Calculations on MoAg2 (Immm) with DFT-HSE06 (remark: doubtful; another spin order may be lower) yield a magnetic moment of 1.67 μB/formula unit.
Calculations on Ti2MnOs (Fm-3m) with RPBE yield a magnetic moment of 0.62 μB/formula unit.